Calculations on a (110)-oriented NiGeTeO6 surface (P4_2nm) with r²SCAN+U yield a surface ionization energy of 7.24 eV.